aluminum nitride (AlN), Ti on the Al site next to Hf on the Al site by DFT (r2SCAN) → ΔE relative to the closest pair (lowest found, q = +2, d = 4.37 Å) -0.13 eV
magnesia (MgO), Ti on the Mg site next to F on the O site by DFT (r2SCAN) → ΔE relative to the closest pair (lowest found, q = +3, d = 3.64 Å) -0.52 eV, ΔE relative to the closest pair (lowest found, q = +3, d = 4.7 Å) -0.56 eV
4H-silicon carbide, P on the C site next to F on the C site by DFT (r2SCAN) (remark: F_C–P_C(+4) may not be converged) → ΔE relative to the closest pair (lowest found, q = +4, d = 4.35 Å) -0.21 eV, ΔE relative to the closest pair (lowest found, q = +4, d = 4.36 Å) -0.24 eV
rutile SnO2 [P42/mnm], F on O's site next to N on O's site by DFT (r2SCAN) → ΔE relative to the closest pair (lowest found, q = 0, d = 4.12 Å) 0.35 eV, ΔE relative to the closest pair (lowest found, q = 0, d = 4.13 Å) 0.33 eV, ΔE relative to the closest pair (lowest found, q = 0, d = 4.71 Å) 0.43 eV, ΔE relative to the closest pair (lowest found, q = 0, d = 4.76 Å) 0.41 eV
argutite (germanium oxide), O monovacancy next to Al on the Ge site by DFT (r2SCAN) → ΔE relative to the closest pair (lowest found, q = +1, d = 3.35 Å) 0.28 eV, ΔE relative to the closest pair (lowest found, q = +1, d = 3.45 Å) 0.22 eV, ΔE relative to the closest pair (lowest found, q = +1, d = 3.93 Å) 0.34 eV, ΔE relative to the closest pair (lowest found, q = +1, d = 4.33 Å) 0.18 eV, ΔE relative to the closest pair (lowest found, q = +1, d = 4.41 Å) 0.31 eV
baddeleyite-type hafnium dioxide, O monovacancy next to F on the O site by DFT (r2SCAN) → ΔE relative to the closest pair (lowest found, q = +3, d = 3.95 Å) -0.11 eV, ΔE relative to the closest pair (lowest found, q = +3, d = 3.99 Å) -0.15 eV, ΔE relative to the closest pair (lowest found, q = +3, d = 4.76 Å) 0.01 eV, ΔE relative to the closest pair (lowest found, q = +3, d = 4.99 Å) 0.00 eV
monoclinic gallia, Zn on the Ga site next to Zn on the Ga site by DFT (r2SCAN) → ΔE relative to the closest pair (lowest found, q = -2, d = 4.34 Å) -0.06 eV
wurtzite ZnO [P63mc], Cu on Zn's site next to F on O's site by DFT (r2SCAN) → ΔE relative to the closest pair (lowest found, q = 0, d = 3.23 Å) 0.56 eV, ΔE relative to the closest pair (lowest found, q = 0, d = 3.79 Å) 0.57 eV, ΔE relative to the closest pair (lowest found, q = 0, d = 4.57 Å) 0.57 eV
gallium(III) nitride (GaN), Mg on the Ga site next to Al on the Ga site by DFT (r2SCAN) → ΔE relative to the closest pair (lowest found, q = -1, d = 4.5 Å) 0.02 eV